{"compound": "FrVS2O8", "space_group": "P-3, #147", "method": "r2SCAN+U", "total spin moment [μB per formula unit]": 2.00}
{"compound": "HgZnI4", "space_group": "I-4", "method": "vdW-DF-cx", "total magnetic moment per formula unit [μB]": 0.00}
{"compound": "Mn2HgK3Cl9", "space_group": "P-3m1, #164", "method": "r2SCAN+U+rVV10", "magnetic moment [μB/formula unit]": 0.00}
{"compound": "Pb5InFe6", "space_group": "Imm2, #44", "method": "DFT-PBEsol", "remark": "another spin order may be lower", "magnetic moment [μB/formula unit]": 12.58}